crystal  symmetry  functional  cell volume [Å³]  number of formula units Z
orthorhombic Al1 Cu2 Ga1 S4  Fmm2  DFT (r2SCAN)  589.4  4